First-principles data

Q: What does PET-OMat-S (machine-learned potential) give for PtNiHf2Ge2 (space group P-4m2)?
A: The unit cell volume (Z = 3) is 327.4 Å³.

Q: What does r2SCAN+U give for MnFe2TcO6 (space group R3)?
A: The unit cell volume (hexagonal axes, Z = 3) is 319.2 Å³.

Q: What does r²SCAN give for arsenopyrite-type iridium pernitride?
A: The unit cell volume is 109.8 Å³ and the number of formula units Z is 4.

Q: What does r²SCAN give for Cu7Se4 (space group R-3m)?
A: The unit cell volume (hexagonal axes) is 1199 Å³, the number of atoms in the cell is 66 and the volume per atom is 18.16 Å³.

Q: What does PBE+D3(BJ) give for Bi4AsTe4Cl (space group C2/m)?
A: The unit cell volume is 625.9 Å³ and the number of formula units Z is 2.

Task: estimate the r²SCAN result for CoMoTiNb (space group P4mm).
Answer: unit cell volume 59.72 Å³ and number of formula units Z 1

Task: estimate the r2SCAN+D3(BJ) result for TiGeO4 (space group Cmmm).
Answer: unit cell volume (Z = 2) 117.7 Å³

Q: What does HSE give for palladium monosilicide (space group C2/m)?
A: The unit cell volume is 240.5 Å³, the number of atoms in the cell is 16 and the volume per atom is 15.03 Å³.

Task: estimate the GGA-PBE result for β-NiZn (space group Pm-3m).
Answer: unit cell volume 24.16 Å³, number of atoms in the cell 2 and volume per atom 12.08 Å³

Q: What does r2SCAN+rVV10 give for ZnGeSb2 (space group Pmma)?
A: The unit cell volume is 224.5 Å³ and the number of formula units Z is 2.

Q: What does r²SCAN give for BaPtSn (space group P213)?
A: The unit cell volume (12 atoms) is 365.3 Å³.

Q: What does PET-OMat-S (machine-learned potential) give for Ta3S4 (space group C2/m)?
A: The unit cell volume (14 atoms) is 245.6 Å³.

Q: What does r2SCAN+U give for Ti6Hf2BaLi6O20 (space group R-3)?
A: The unit cell volume (hexagonal axes, Z = 3) is 1168 Å³.

Q: What does r²SCAN give for NiTi2Sb2 (space group P63/mmc)?
A: The unit cell volume is 183.6 Å³ and the number of atoms in the cell is 10.

Task: estimate the r²SCAN result for InAg2Ge (space group P4/mmm).
Answer: unit cell volume (Z = 1) 76.68 Å³

Task: estimate the SCAN result for AlRh2Ta (space group Fm-3m).
Answer: unit cell volume 234.4 Å³ and number of formula units Z 4

Task: estimate the GGA-PBEsol result for chalcopyrite MgGeSb2.
Answer: unit cell volume (16 atoms) 497.5 Å³

Task: estimate the r²SCAN result for pentatitanium trisilicide (space group P63/mcm).
Answer: unit cell volume 245.4 Å³ and number of formula units Z 2

Q: What does SevenNet-l3i5 (machine-learned potential) give for Al2GaSb2As (space group P3m1)?
A: The unit cell volume (Z = 1) is 169.4 Å³ and the volume per atom is 28.24 Å³.

Task: estimate the SevenNet-0+D3(BJ) (machine-learned potential) result for silver gallium sulfide (space group R3m).
Answer: unit cell volume (hexagonal axes, Z = 3) 224.9 Å³

Task: estimate the r²SCAN result for CuPdMg (space group P3m1).
Answer: unit cell volume 86.22 Å³ and number of formula units Z 2

Task: estimate the PET-MAD-S 1.6 (machine-learned potential) result for Al4CuAg (space group P4/mcc).
Answer: unit cell volume 191.7 Å³ and number of formula units Z 2

Q: What does GGA-PBEsol give for GaIn3P4 (space group I-42m)?
A: The unit cell volume is 309.2 Å³ and the number of formula units Z is 2.

Task: estimate the r²SCAN result for Sr2ZrTiO6 (space group P4/mmm).
Answer: unit cell volume (10 atoms) 131.5 Å³

Task: estimate the PBE+D3(BJ) result for TiSn2Se3Te3 (space group P3m1).
Answer: unit cell volume 234.9 Å³, number of formula units Z 1 and volume per atom 26.10 Å³

Q: What does MS-PBEl give for Ag6GeSO8 (space group I41/amd)?
A: The unit cell volume is 916.5 Å³ and the number of formula units Z is 4.

Q: What does MACE-MPA-0 (machine-learned potential) give for LaCoBN (space group P4/nmm)?
A: The unit cell volume (Z = 2) is 101.7 Å³.

Q: What does GFN1-xTB (tight binding) give for AlB5P6 (space group Amm2)?
A: The unit cell volume is 422.1 Å³ and the number of formula units Z is 2.

Task: estimate the rev-vdW-DF2 result for BiAuCa (space group P63/mmc).
Answer: unit cell volume 166.5 Å³, number of atoms in the cell 6 and volume per atom 27.74 Å³

Task: estimate the GGA-PBEsol result for TiRhCu (space group Cmcm).
Answer: unit cell volume (12 atoms) 162.3 Å³

Q: What does r2SCAN+SOC give for SrZn5 (space group P6/mmm)?
A: The unit cell volume (Z = 1) is 109.1 Å³ and the volume per atom is 18.18 Å³.

Task: estimate the GGA-PBEsol result for CrSrC2 (space group P63/mmc).
Answer: unit cell volume (8 atoms) 101.3 Å³ and volume per atom 12.66 Å³